Computed values

According to r2SCAN, PtY$_{6}$As$_{2}$Se$_{3}$ (C2/m, monoclinic) has a states at Fermi level with spin-orbit coupling of 0.52 per eV per atom.
According to r²SCAN+rVV10, CuGdSrTeSe$_{2}$ (Cmcm, orthorhombic) has an energy above hull of 23 meV/atom, a cohesive energy of 4.68 eV/atom, a density of 6.11 g/cm³ and a formation energy with spin-orbit coupling of -1.635 eV/atom.